Simulation summary

Crystal & Space group & Method & Result \\
\hline
Cr3Si-type AlNb₃ & - & r²SCAN & unit cell volume (Z = 2) 139.4 Å³ \\
MgSnGe4O6 & Pmm2 & rVV10 & unit cell volume 193.4 Å³; number of formula units Z 1; volume per atom 16.11 Å³ \\